Task: estimate the HSE result for Rb2ZnH4 (I4/mmm).
Answer: conventional cell volume 231.5 Å³, number of formula units Z 2 and volume per atom 16.53 Å³